Computed values

Sc$_{2}$TiN$_{3}$ (P-3m1, trigonal) | r²SCAN | reflectivity difference ΔR between polarisations at λ = 633 nm 10 points | ⟨ε$_{2}$^inter⟩ (λ = 800–2500 nm) 10.7 | mean absorption cross section per unit volume of a small sphere in water at wavelengths from 700 to 1350 nm 19.3 μm² per μm³ | mean absorption cross section per unit volume of a small sphere in water at wavelengths from 400 to 700 nm 14.0 μm² per μm³